{"compound": "In2Te", "space_group": "C2/m", "method": "MACE-MPA-0 (machine-learned potential)", "conventional cell volume (12 atoms) [Å³]": 384.2}
{"compound": "CsCl-type ScAs", "space_group": "Pm-3m", "method": "rSCAN", "conventional cell volume [Å³]": 38.58, "number of formula units Z": 1, "volume per atom [Å³]": 19.29}
{"compound": "V2Ru3Zn", "space_group": "P4/mmm", "method": "PET-OMAD-S (machine-learned potential)", "conventional cell volume (6 atoms) [Å³]": 78.58}
{"compound": "O3-NaCoO2", "space_group": "R-3m", "method": "PBEsol", "conventional cell volume (hexagonal axes, 12 atoms) [Å³]": 112.1}
{"compound": "GaNF", "space_group": "C2/m", "method": "sX-LDA", "conventional cell volume (Z = 4) [Å³]": 215.7}
{"compound": "orthorhombic Ag9Au4Zn11", "space_group": "Cmmm", "method": "r²SCAN", "conventional cell volume (48 atoms) [Å³]": 765.6}
{"compound": "orthorhombic Zr3Sn3Ta2N2", "space_group": "Fmmm", "method": "HISS", "conventional cell volume (40 atoms) [Å³]": 721.9}
{"compound": "Ca6Ge2SO", "space_group": "Fm-3m", "method": "SevenNet-0 (machine-learned potential)", "conventional cell volume (Z = 4) [Å³]": 993.9}
{"compound": "tetragonal MgZn2S3", "space_group": "P-4m2", "method": "PET-OMAD-S (machine-learned potential)", "conventional cell volume [Å³]": 243.2, "number of atoms in the cell": 12, "volume per atom [Å³]": 20.27}
{"compound": "monoclinic Cd3ZnTe2Se2", "space_group": "Pm", "method": "Stillinger-Weber (force field)", "conventional cell volume [Å³]": 234.8, "number of atoms in the cell": 8}
{"compound": "tetragonal NaPrTe2", "space_group": "I4/mcm", "method": "r²SCAN+rVV10", "conventional cell volume [Å³]": 468.2, "number of atoms in the cell": 16}
{"compound": "monoclinic Sr5Pd4", "space_group": "C2/m", "method": "r²SCAN", "conventional cell volume (Z = 2) [Å³]": 542.3}
{"compound": "cubic Zn3CuO4", "space_group": "P-43m", "method": "r²SCAN", "conventional cell volume (8 atoms) [Å³]": 93.74}
{"compound": "monoclinic Sn3GeSe8", "space_group": "P2/m", "method": "MACE-MPA-0+D3(BJ) (machine-learned potential)", "conventional cell volume [Å³]": 296.5, "number of atoms in the cell": 12}
{"compound": "orthorhombic Cu5Ni3", "space_group": "Cmmm", "method": "MACE-MPA-0 (machine-learned potential)", "conventional cell volume [Å³]": 185.0, "number of formula units Z": 2}
{"compound": "austenite (Fe)", "method": "r²SCAN", "remark": "not the ground state; doubtful", "conventional cell volume [Å³]": 49.01, "number of atoms in the cell": 4}
{"compound": "triclinic I2Br", "space_group": "P1", "method": "HSE06+D3(BJ)", "conventional cell volume (6 atoms) [Å³]": 236.7, "volume per atom [Å³]": 39.45}
{"compound": "tetragonal YScP2O8", "space_group": "I-4m2", "method": "PBE", "conventional cell volume [Å³]": 277.9, "number of formula units Z": 2}
{"compound": "Al3RhO6", "space_group": "R-3", "method": "r²SCAN+rVV10", "conventional cell volume (hexagonal axes, Z = 6) [Å³]": 540.6}
{"compound": "In2Al8P5SbAs4", "space_group": "Cm", "method": "PBE", "conventional cell volume [Å³]": 949.2, "number of atoms in the cell": 40}
{"compound": "trigonal TiSiC2", "space_group": "P3m1", "method": "PBEsol", "conventional cell volume (4 atoms) [Å³]": 45.90}
{"compound": "monoclinic NbMoSi4", "space_group": "C2/m", "method": "r²SCAN", "conventional cell volume [Å³]": 167.9, "number of formula units Z": 2}
{"compound": "trigonal Zn2In3", "space_group": "P-3m1", "method": "HSE06", "conventional cell volume [Å³]": 116.8, "number of atoms in the cell": 5, "volume per atom [Å³]": 23.36}
{"compound": "tetragonal LiVO2F2", "space_group": "I4_1md", "method": "r²SCAN+rVV10", "conventional cell volume [Å³]": 234.0, "number of atoms in the cell": 24}
{"compound": "triclinic BeCd2Hg2S5", "space_group": "P1", "method": "PBEsol", "conventional cell volume [Å³]": 223.4, "number of atoms in the cell": 10}
{"compound": "monoclinic VP4", "space_group": "C2/m", "method": "MACE-MPA-0 (machine-learned potential)", "conventional cell volume [Å³]": 149.0, "number of formula units Z": 2}
{"compound": "L12 ScPd3", "method": "PET-OMAD-S (machine-learned potential)", "conventional cell volume (4 atoms) [Å³]": 61.46}
{"compound": "ScIn2AlO6", "space_group": "R3", "method": "SevenNet-l3i5+D3(BJ) (machine-learned potential)", "conventional cell volume (hexagonal axes) [Å³]": 341.3, "number of formula units Z": 3}
{"compound": "HgZn3S2Se2", "space_group": "Pmm2", "method": "r²SCAN", "conventional cell volume (8 atoms) [Å³]": 180.9}
{"compound": "tetragonal Pb3HgS4", "space_group": "P4/mmm", "method": "PBEsol", "conventional cell volume [Å³]": 195.4, "number of atoms in the cell": 8, "volume per atom [Å³]": 24.43}
{"compound": "Au8MnCu3", "space_group": "C2/m", "method": "HSE06", "conventional cell volume (Z = 2) [Å³]": 387.0}
{"compound": "alpha-Na2B4O7", "method": "PBE", "conventional cell volume (Z = 4) [Å³]": 617.2}